Calculated properties

SrMn₆O₁₁ in Cmc2₁, #36 / r2SCAN+U / vibrational entropy at 50 K: 14 J/(mol K) / vibrational entropy at 100 K: 61 J/(mol K) / vibrational entropy at 200 K: 189 J/(mol K) / vibrational entropy at 298 K: 310 J/(mol K) / vibrational entropy at 600 K: 578 J/(mol K) / vibrational entropy at 1000 K: 797 J/(mol K)
K3Ca2UO6 in C2/m / r2SCAN+U / vibrational entropy at 50 K: 19 J/(mol K) / vibrational entropy at 100 K: 76 J/(mol K) / vibrational entropy at 200 K: 197 J/(mol K) / vibrational entropy at 298 K: 293 J/(mol K) / vibrational entropy at 600 K: 486 J/(mol K) / vibrational entropy at 1000 K: 635 J/(mol K)
PdAs₂ in Pa3̄, #205 / DFT-r2SCAN / vibrational entropy at 50 K: 6.3 J/(mol K) / vibrational entropy at 100 K: 26.4 J/(mol K) / vibrational entropy at 200 K: 64.5 J/(mol K) / vibrational entropy at 298 K: 91.2 J/(mol K) / vibrational entropy at 600 K: 141.6 J/(mol K) / vibrational entropy at 1000 K: 179.4 J/(mol K)
åkermanite-type Ba₂MnGe₂O₇ / r2SCAN+U / vibrational entropy at 50 K: 31 J/(mol K) / vibrational entropy at 100 K: 96 J/(mol K) / vibrational entropy at 200 K: 208 J/(mol K) / vibrational entropy at 298 K: 294 J/(mol K) / vibrational entropy at 600 K: 475 J/(mol K) / vibrational entropy at 1000 K: 622 J/(mol K)
Te₂SO₇ in Pmn2₁, #31 / r2SCAN+rVV10 / vibrational entropy at 50 K: 22 J/(mol K) / vibrational entropy at 100 K: 65 J/(mol K) / vibrational entropy at 200 K: 142 J/(mol K) / vibrational entropy at 298 K: 205 J/(mol K) / vibrational entropy at 600 K: 346 J/(mol K) / vibrational entropy at 1000 K: 464 J/(mol K)
SrCrVO5 in C2/c / r2SCAN+U / vibrational entropy at 50 K: 9.6 J/(mol K) / vibrational entropy at 100 K: 37.6 J/(mol K) / vibrational entropy at 200 K: 100.0 J/(mol K) / vibrational entropy at 298 K: 154.4 J/(mol K) / vibrational entropy at 600 K: 271.2 J/(mol K) / vibrational entropy at 1000 K: 368.0 J/(mol K)
CsNa₂Cl₃·2H₂O in C2/c, #15 / DFT-r2SCAN / vibrational entropy at 50 K: 46 J/(mol K) / vibrational entropy at 100 K: 122 J/(mol K) / vibrational entropy at 200 K: 240 J/(mol K) / vibrational entropy at 298 K: 323 J/(mol K) / vibrational entropy at 600 K: 485 J/(mol K) / vibrational entropy at 1000 K: 614 J/(mol K)
Ba₂YNbO₆ in I4/m, #87 / DFT-r2SCAN / vibrational entropy at 50 K: 25 J/(mol K) / vibrational entropy at 100 K: 81 J/(mol K) / vibrational entropy at 200 K: 182 J/(mol K) / vibrational entropy at 298 K: 259 J/(mol K) / vibrational entropy at 600 K: 417 J/(mol K) / vibrational entropy at 1000 K: 540 J/(mol K)
CaZn₇O₈ in P3m1, #156 / DFT-r2SCAN / vibrational entropy at 50 K: 29 J/(mol K) / vibrational entropy at 100 K: 101 J/(mol K) / vibrational entropy at 200 K: 240 J/(mol K) / vibrational entropy at 298 K: 357 J/(mol K) / vibrational entropy at 600 K: 603 J/(mol K) / vibrational entropy at 1000 K: 800 J/(mol K)
BiZnO₂F in P4mm, #99 / r2SCAN+rVV10 / vibrational entropy at 50 K: 14.5 J/(mol K) / vibrational entropy at 100 K: 42.5 J/(mol K) / vibrational entropy at 200 K: 92.5 J/(mol K) / vibrational entropy at 298 K: 131.5 J/(mol K) / vibrational entropy at 600 K: 210.5 J/(mol K) / vibrational entropy at 1000 K: 272.5 J/(mol K)
BaSb in P6̄m2, #187 / r2SCAN+rVV10 / vibrational entropy at 50 K: 20.0 J/(mol K) / vibrational entropy at 100 K: 46.4 J/(mol K) / vibrational entropy at 200 K: 78.4 J/(mol K) / vibrational entropy at 298 K: 97.8 J/(mol K) / vibrational entropy at 600 K: 132.4 J/(mol K) / vibrational entropy at 1000 K: 157.8 J/(mol K)
Hf₂TiNi₂Pd₂As₄ in Pm, #6 / DFT-r2SCAN / vibrational entropy at 50 K: 33 J/(mol K) / vibrational entropy at 100 K: 119 J/(mol K) / vibrational entropy at 200 K: 265 J/(mol K) / vibrational entropy at 298 K: 365 J/(mol K) / vibrational entropy at 600 K: 551 J/(mol K) / vibrational entropy at 1000 K: 690 J/(mol K)
GdAl₃(BO₃)₄ in R32, #155 / DFT-r2SCAN / vibrational entropy at 50 K: 10 J/(mol K) / vibrational entropy at 100 K: 42 J/(mol K) / vibrational entropy at 200 K: 138 J/(mol K) / vibrational entropy at 298 K: 238 J/(mol K) / vibrational entropy at 600 K: 488 J/(mol K) / vibrational entropy at 1000 K: 712 J/(mol K)
Ba2TmCu3O6 in P4/mmm / DFT-r2SCAN / vibrational entropy at 50 K: 31 J/(mol K) / vibrational entropy at 100 K: 101 J/(mol K) / vibrational entropy at 200 K: 227 J/(mol K) / vibrational entropy at 298 K: 322 J/(mol K) / vibrational entropy at 600 K: 512 J/(mol K) / vibrational entropy at 1000 K: 661 J/(mol K)
MgZn₂TeO₆ in C2/c, #15 / DFT-r2SCAN / vibrational entropy at 50 K: 14 J/(mol K) / vibrational entropy at 100 K: 49 J/(mol K) / vibrational entropy at 200 K: 125 J/(mol K) / vibrational entropy at 298 K: 192 J/(mol K) / vibrational entropy at 600 K: 339 J/(mol K) / vibrational entropy at 1000 K: 460 J/(mol K)
AgScSnSe₄ in Imma, #74 / r2SCAN+rVV10 / vibrational entropy at 50 K: 42.7 J/(mol K) / vibrational entropy at 100 K: 109.9 J/(mol K) / vibrational entropy at 200 K: 210.0 J/(mol K) / vibrational entropy at 298 K: 275.1 J/(mol K) / vibrational entropy at 600 K: 394.1 J/(mol K) / vibrational entropy at 1000 K: 483.0 J/(mol K)